DFT results

Cl₆NbRb₂ in Fm3̄m
functional: GGA-PBEsol
cell volume V: 985.5 Å³
number of atoms in the cell: 36

Ba5V5O14 in P-3m1
functional: r²SCAN
cell volume V (Z = 1): 347.4 Å³

TaVO5 in P21/m
functional: GGA-PBE
cell volume V: 185.8 Å³
number of formula units Z: 2

MoNb₂Ru in Fm3̄m
functional: r²SCAN
cell volume V: 258.9 Å³
number of atoms in the cell: 16

AsNV₃ in Cmcm
functional: GGA-PBEsol
cell volume V: 231.4 Å³
number of formula units Z: 4

Al₄Ni₂Si₃Ti in I4/mmm
functional: GGA-PBE
cell volume V (20 atoms): 289.8 Å³

Si₉Sn in I4̄m2
functional: GGA-PBEsol
cell volume V: 425.8 Å³
number of formula units Z: 2

Ba₃CdF₈ in Pm
functional: GGA-PBEsol
cell volume V (12 atoms): 197.7 Å³